{"formula": "La2SeSn", "sg": "R-3m", "xc": "r2SCAN+rVV10", "unit-cell volume (hexagonal axes) [Å³]": 383.9, "number of formula units Z": 3, "volume per atom [Å³]": 31.99}
{"formula": "hexagonal Y2O2S", "sg": "P-3m1", "xc": "vdW-DF-cx", "unit cell volume [Å³]": 80.94, "number of formula units Z": 1}
{"formula": "Nb2O5Si", "sg": "C2/m", "xc": "r2SCAN+rVV10", "conventional cell volume [Å³]": 356.8, "number of formula units Z": 4}
{"formula": "FeP2Sc6", "sg": "Pmc2_1", "xc": "r²SCAN", "conventional cell volume (Z = 2) [Å³]": 343.4}
{"formula": "hcp Ag", "sg": "P63/mmc", "xc": "LDA", "unit cell volume (2 atoms) [Å³]": 32.31, "volume per atom [Å³]": 16.16}
{"formula": "CdFe2Se4", "sg": "I-4", "xc": "r2SCAN+rVV10", "volume of the conventional unit cell (Z = 2) [Å³]": 349.3, "volume per atom [Å³]": 24.95}
{"formula": "CdO2Rb2", "sg": "I4/mmm", "xc": "r²SCAN", "unit-cell volume (10 atoms) [Å³]": 244.7}
{"formula": "ordered BaAs0.5P2.5", "sg": "P1", "xc": "r2SCAN+rVV10", "cell volume V (8 atoms) [Å³]": 200.9}
{"formula": "AgHg2InTe4", "sg": "I-42m", "xc": "r2SCANh", "unit cell volume (16 atoms) [Å³]": 552.5}
{"formula": "As2FeRbZn", "sg": "P4_2/mmc", "xc": "r2SCAN+rVV10", "conventional cell volume [Å³]": 232.0, "number of atoms in the cell": 10}
{"formula": "As4CuZr2", "sg": "P-4m2", "xc": "OFR2", "unit cell volume (7 atoms) [Å³]": 127.5}
{"formula": "MnTe2Zn", "sg": "P-4m2", "xc": "r2SCAN+rVV10", "conventional cell volume (4 atoms) [Å³]": 117.7}
{"formula": "Ba4Li2O12Si4Te", "sg": "I-42m", "xc": "r²SCAN", "conventional cell volume [Å³]": 865.7, "number of atoms in the cell": 46}
{"formula": "zinc blende boron antimonide", "xc": "PET-OMAD-S (machine-learned potential)", "cell volume [Å³]": 142.5, "number of formula units Z": 4}
{"formula": "CsCuS3Sn", "sg": "P4/mcc", "xc": "HSE", "unit cell volume (48 atoms) [Å³]": 1550}
{"formula": "P2YZr", "sg": "C2/m", "xc": "BEEF-vdW", "unit cell volume [Å³]": 162.9, "number of formula units Z": 2}
{"formula": "TiW3", "sg": "Immm", "xc": "rev-vdW-DF2", "conventional cell volume (8 atoms) [Å³]": 126.5}
{"formula": "Y2(CN2)3", "sg": "R-3c", "xc": "HSE", "volume of the unit cell (hexagonal axes) [Å³]": 1072, "number of formula units Z": 6}
{"formula": "AgIn5", "sg": "Cmmm", "xc": "PET-OMat-S (machine-learned potential)", "remark": "doubtful: it relaxed to a cell whose proportions differ from the given one's by over 8%", "unit-cell volume [Å³]": 306.1, "number of atoms in the cell": 12, "volume per atom [Å³]": 25.51}
{"formula": "O7Sb2Sn", "sg": "Pnna", "xc": "r2SCAN+rVV10", "volume of the conventional unit cell (40 atoms) [Å³]": 465.2, "volume per atom [Å³]": 11.63}
{"formula": "Ga2InP2Sb", "sg": "Imm2", "xc": "r²SCAN", "conventional cell volume (12 atoms) [Å³]": 296.3}
{"formula": "CdTe5Zn4", "sg": "R3m", "xc": "r²SCAN", "cell volume (hexagonal axes) [Å³]": 895.5, "number of formula units Z": 3, "volume per atom [Å³]": 29.85}
{"formula": "Bi3SbSe3Te3", "sg": "Cm", "xc": "r2SCAN+D3(BJ)", "cell volume V (Z = 2) [Å³]": 629.6}
{"formula": "VPd2", "sg": "Immm", "xc": "GGA-PBEsol", "cell volume V [Å³]": 83.10, "number of formula units Z": 2, "volume per atom [Å³]": 13.85}
{"formula": "AlLa2Zn3", "sg": "Cm", "xc": "r2SCAN+SOC", "cell volume [Å³]": 270.7, "number of atoms in the cell": 12}
{"formula": "NaCl-type scandium phosphide", "xc": "r²SCAN", "volume of the unit cell [Å³]": 150.4, "number of atoms in the cell": 8}
{"formula": "NbSTa", "sg": "P4/nmm", "xc": "LDA", "cell volume V (6 atoms) [Å³]": 96.30}
{"formula": "TaFe2", "sg": "P63/mmc", "xc": "optB88-vdW", "unit cell volume (12 atoms) [Å³]": 152.6}
{"formula": "Ge3ZnO4", "sg": "Pmm2", "xc": "rVV10", "volume of the unit cell [Å³]": 125.2, "number of atoms in the cell": 8}
{"formula": "Ag3Ca4Cd", "sg": "Im-3m", "xc": "GGA-PBEsol", "cell volume [Å³]": 396.7, "number of formula units Z": 2}
{"formula": "FH2La", "sg": "P4/mmm", "xc": "PET-MAD-S 1.6 (machine-learned potential)", "volume of the conventional unit cell (Z = 1) [Å³]": 102.9}
{"formula": "O6PtSbTl", "sg": "P312", "xc": "MACE-MPA-0 (machine-learned potential)", "unit cell volume (Z = 1) [Å³]": 119.3}